{"formula": "rock-salt strontium oxide", "sg": "Fm-3m", "case": "oxygen vacancy, in the growth that favours it most", "xc": "r2SCAN with HSE06 band edges", "remark": "further charges may be stable", "defect formation energy at the valence band maximum (q = +2) [eV]": -5.15, "defect formation energy at the valence band maximum (q = +1) [eV]": -2.96, "defect formation energy at the valence band maximum (q = 0) [eV]": 0.98}
{"formula": "MgThN2", "sg": "Pnma", "xc": "r²SCAN", "shear modulus [GPa]": 82.1, "Young's modulus of elasticity [GPa]": 210, "Poisson's ratio (μ)": 0.28, "density ρ [g cm⁻³]": 8.50, "bulk modulus B [GPa]": 156, "universal anisotropy": 0.49}
{"formula": "BaPt3Si2", "sg": "P6/mmm", "case": "on the lattice of BaPt3Ge2", "xc": "HSEsol", "theoretical energy band gap [eV]": 0.0}
{"formula": "Sn5Co2Ce4", "sg": "C2/m", "xc": "r²SCAN", "PDOS(E_F) of cerium 5d orbitals per eV per atom of Ce": 0.48, "PDOS(E_F) of cerium 4f orbitals per eV per atom of Ce": 0.32, "PDOS(E_F) of cobalt 3d orbitals per eV per atom of Co": 0.73, "PDOS(E_F) of tin 5s orbitals per eV per atom of Sn": 0.016, "PDOS(E_F) of tin 5p orbitals per eV per atom of Sn": 0.21}
{"formula": "Fe4NbTi", "sg": "F-43m", "xc": "r2SCAN + spin-orbit coupling", "orbital magnetic moment of titanium with spins along the a axis [Bohr magnetons]": -0.021, "orbital magnetic moment of niobium with spins along the a axis [Bohr magnetons]": -0.008, "orbital magnetic moment of iron with spins along the a axis [Bohr magnetons]": 0.039}
{"formula": "disodium octaborate", "sg": "P21/c", "xc": "r2SCAN0", "theoretical energy band gap [eV]": 8.5}
{"formula": "ordered Mg0.75Zn0.25O", "sg": "Pmmm", "case": "+1.2% biaxial strain in the (001) plane", "xc": "PBEsol", "lowest optical phonon frequency at Γ (imaginary shown as negative) [1/cm]": 151.9, "isotropic average of the lattice thermal conductivity tensor at 300 K [W/(m K)]": 15.45, "direction-averaged lattice contribution to the thermal conductivity at 300 K with every element isotopically pure [W/(m K)]": 15.87}
{"formula": "Bi2Ge3O9", "sg": "P63/m", "case": "tungsten substituting for germanium, 1 in 6", "xc": "HSE06", "theoretical largest eigenvalue gap in the neighborhood of the Fermi level [eV]": 2.941, "theoretical electronic gap between occupied and empty levels [eV]": 2.941}